Formula, Symmetry, Case, Method, Result
RbBiCr4O14, P21/c, "interstitial H, in equilibrium with the phases into which the crystal would decompose", r2SCAN with HSE06 band edges, formation energy with Fermi level at valence band top (charge +1) -1.28 eV; formation energy with Fermi level at valence band top (charge 0) 0.88 eV
LaAlTeO₆, P-31c, -, r²SCAN, highest phonon frequency 779 cm-1; mean phonon frequency 402 cm-1; Debye temperature of the mean phonon frequency 771 K; widest phonon gap 14 cm-1; zero point energy 74.7 meV/atom; isochoric specific heat at 298 K 0.414 J/(g K)